DFT results

Formula & Space group & Theory & Result \\
\hline
BiFeO$_3$ & R3m & DFT-PBEsol & unit-cell volume (hexagonal axes, 15 atoms) 176.7 Å³ \\
CBiO$_3$ & R$\bar{3}$m & r²SCAN+D3(BJ) & cell volume V (hexagonal axes) 403.6 Å³; number of formula units Z 6 \\
BaNiNpO$_6$ & C2 & r²SCAN+U & conventional cell volume (18 atoms) 280.8 Å³; volume per atom 15.60 Å³ \\
Hf$_3$TiO$_8$ & C222 & MACE-MPA-0 (machine-learned potential) & conventional cell volume 327.0 Å³; number of formula units Z 2 \\
high-temperature clinoenstatite (MgSiO3) & C2/c & MACE-MPA-0 (machine-learned potential) & volume of the unit cell 447.3 Å³; number of formula units Z 8 \\
ZrSn$_3$S$_8$ & R$\bar{3}$m & DFT-PBEsol & cell volume V (hexagonal axes) 833.4 Å³; number of atoms in the cell 36 \\
CaFe2SiP & I4mm & optB88-vdW & volume of the conventional unit cell 148.6 Å³; number of formula units Z 2 \\
CuBS$_2$ & Pna2$_1$ & DFT-r2SCAN & unit-cell volume 225.8 Å³; number of atoms in the cell 16 \\
GeSc$_2$Se$_2$Te$_2$ & R3m & PET-MAD-S 1.6 (machine-learned potential) & unit cell volume (hexagonal axes, Z = 3) 613.1 Å³; volume per atom 29.19 Å³ \\
Ge$_2$SSe$_3$ & P$\bar{1}$ & rev-vdW-DF2 & cell volume 271.3 Å³; number of formula units Z 2 \\
CsW$_2$O$_6$ & Fd$\bar{3}$m & PET-OMAD-S (machine-learned potential) & unit cell volume 1108 Å³; number of atoms in the cell 72; volume per atom 15.39 Å³ \\
Sn$_7$S$_2$Se$_5$ & C2/m & vdW-DF & conventional cell volume (Z = 2) 830.7 Å³ \\